{"formula": "NaSrCd2GeBi", "sg": "#164", "xc": "r2SCAN+rVV10", "formation energy [eV/atom]": -0.46}
{"formula": "CsV2OS2", "sg": "#123", "xc": "r2SCAN meta-GGA", "daylight through a 10 nm film [%]": 67, "width of hyperbolic range [eV]": 0.42, "mean interband ε2 from 800 to 2500 nm": 0.01}
{"formula": "La2Ru2Zn3", "sg": "#12", "xc": "r2SCAN meta-GGA", "volume [Å³/atom]": 20.1}
{"formula": "FePtCuNi2", "sg": "#8", "case": "20% unlike-species pairs, R3m ordering", "xc": "DFT (PBEsol)", "net magnetic moment [μB/atom]": 0.80}
{"formula": "KGa3Cl8", "sg": "#12", "xc": "r2SCAN+rVV10", "volume [Å³/atom]": 29.1}
{"formula": "Ba4Sr5Ir", "sg": "#139", "xc": "r2SCAN meta-GGA", "mean Bader charge (Ba) [e]": 0.13, "mean Bader charge (Sr) [e]": 0.53, "mean Bader charge (Ir) [e]": -3.16}
{"formula": "Ba2PmAg5S6", "sg": "#12", "xc": "r2SCAN shifted to the HSE06 gap", "refractive index at long wavelengths": 2.51, "electronic permittivity": 6.28, "refractive index at 589 nm": 2.70, "birefringence at long wavelengths": 0.084, "birefringence at 589 nm": 0.090, "onset of direct absorption at 1 per μm [eV]": 2.45}
{"formula": "Rb2SrCeTe4", "sg": "#10", "xc": "HSE06 hybrid DFT", "theoretical band gap [eV]": 1.15}
{"formula": "LaRu2As2", "sg": "I4/mmm", "xc": "r2SCAN meta-GGA", "resistivity times mean free path along worst axis [×10⁻¹⁶ Ω m²]": 21.9}
{"formula": "PbTi2O5", "sg": "Pmmn", "xc": "r2SCAN meta-GGA", "energy above hull [meV/atom]": 39, "cohesive energy [eV/atom]": 6.10, "density [g/cm³]": 5.78, "formation energy with spin-orbit coupling [eV/atom]": -2.760}
{"formula": "UBC", "sg": "Cmcm", "xc": "r2SCAN meta-GGA", "theoretical band gap [eV]": 0.00}
{"formula": "La3InO6", "sg": "Cmc21", "case": "interstitial O", "xc": "r2SCAN with HSE06 band edges", "zero phonon line (hole capture at charge -1) [eV]": 2.25, "relaxation energy (hole capture at charge -1) [eV]": 1.90}
{"formula": "Co2RhIr", "sg": "#119", "case": "193Ir Mössbauer spectrum", "xc": "r2SCAN meta-GGA", "isomer shift against Ir metal (Ir) [mm/s]": 0.81}
{"formula": "Zr6BAs2", "sg": "#189", "xc": "r2SCAN meta-GGA", "permittivity at 633 nm (ε1)": 0.31, "permittivity at 633 nm (ε2)": 26}
{"formula": "MgRhPdSn", "sg": "#216", "xc": "r2SCAN meta-GGA", "theoretical band gap with spin-orbit coupling [eV]": 0.00}
{"formula": "AgV4S8", "sg": "#6", "xc": "r2SCAN+rVV10", "nearest neighbours (V–S) [Å]": 2.33, "nearest neighbours (Ag–S) [Å]": 2.38}
{"formula": "Na2CdSnBr6", "sg": "#146", "xc": "r2SCAN meta-GGA", "theoretical band gap [eV]": 2.57}
{"formula": "hexagonal YCu5 (10-10) grown on rhombohedral calcium carbonate (10-14)", "xc": "r2SCAN+rVV10", "shortest distance across [Å]": 2.29, "interface dipole [eV]": 0.31}
{"formula": "Mg3Pt3Zn2", "sg": "P63/mcm", "case": "Hg substituting for Zn, 1 in 8", "xc": "GAM", "density of states within about 0.4 eV of the Fermi level [states/eV per atom]": 0.375}
{"formula": "V2Pd8Sb", "sg": "#12", "xc": "r2SCAN meta-GGA", "formation energy [eV/atom]": -0.30}
{"formula": "YTiCo4", "sg": "#216", "xc": "r2SCAN meta-GGA", "Curie temperature [K]": 764, "mean field temperature [K]": 1110, "Curie Weiss temperature [K]": 1110, "magnon bandwidth [meV]": 875}
{"formula": "TaFeNi2", "sg": "#123", "xc": "r2SCAN meta-GGA", "sizes of spin moments (with spin-orbit coupling, Ta) [μB]": 0.35, "sizes of spin moments (with spin-orbit coupling, Fe) [μB]": 1.89, "sizes of spin moments (with spin-orbit coupling, Ni) [μB]": 0.16, "net spin moment (with spin-orbit coupling) [μB per formula unit]": 0.94}
{"formula": "tetragonal bismuth oxyselenide (101) grown on α-CaF2 (111)", "xc": "r2SCAN+rVV10", "work of separation [J/m²]": 0.25, "shortest distance across [Å]": 2.69, "interface dipole [eV]": 0.16}
{"formula": "K2BeO2", "sg": "P21/c", "xc": "r2SCAN meta-GGA", "strongest infrared line [cm-1]": 1040, "strongest infrared line's intensity [km/mol]": 685, "total infrared intensity [km/mol]": 2052, "highest polar longitudinal frequency [cm-1]": 1124}